DFT results

Crystal & System & Functional & Remark & E(0/+) - E_VBM [eV] \\
\hline
aluminum arsenide (AlAs) & pair made of substitutional O on the As site and the As vacancy & r2SCAN & the host may rearrange around O_As–v_As(+1); the host may rearrange around O_As–v_As(0); O_As–v_As can rearrange into a lower defect & 0.69 \\